We ran MACE-MPA-0 (machine-learned potential) on Lu2TiNbO7 (Cmcm) and found that its volume of the conventional unit cell is 543.2 Å³, its number of atoms in the cell is 44 and its volume per atom is 12.35 Å³. When orthorhombic NiP2 (nickel diphosphide) (Pnnm) is calculated with r2SCAN meta-GGA, the volume of the conventional unit cell is 82.26 Å³ and the number of formula units Z is 2. When Na2PdP (R3m) is calculated with DFT (PBEsol), the volume of the conventional unit cell (hexagonal axes) is 229.9 Å³ and the number of atoms in the cell is 12. We ran r2SCAN meta-GGA on tetragonal VAu3 (I4/mmm) (remark: not the ground state) and found that its volume of the conventional unit cell is 135.5 Å³ and its number of formula units Z is 2.